Calculated properties

[hybrid DFT (HSE06)] In5Cl3I2 (C2/m): computed band-gap energy = 1.85 eV
[DFT (r2SCAN)] Y2MnGe2 (C2/m): computed band-gap energy = 0.00 eV
[r2SCAN+rVV10] Au2HfBr6 (C2/c): computed band-gap energy = 2.12 eV
[GW (G0W0@r2SCAN)] berlinite-type BPO4: computed band-gap energy = 11.04 eV
[DFT (r2SCAN)] AgAlS2 (R3m): computed band-gap energy = 2.17 eV; vs experimental value: AgAlS2 (chalcopyrite, I-42d): band gap = 3.13 eV
[hybrid DFT (HSE06)] RbZnIF2 (Cmcm): computed band-gap energy = 4.34 eV
[optB88-vdW+SOC] NpPt (Cmcm), +2% biaxial strain in the (001) plane: computed band-gap energy = 0.00 eV
[hybrid DFT (HSE06)] Rb2GeClBr5 (I4mm), +1.6% biaxial strain in the (001) plane: computed band-gap energy = 2.24 eV
[hybrid DFT (HSE06)] Mg3P2O8 (Cmce): computed band-gap energy = 7.10 eV
[hybrid DFT (HSE06)] Rb2PdF6 (P63mc): computed band-gap energy = 4.67 eV
[hybrid DFT (HSE06)] Rb3As2Br9 (P-3m1): computed band-gap energy = 2.45 eV
[DFT (r2SCAN)] Ba2Pt3 (R-3m): computed band-gap energy = 0.00 eV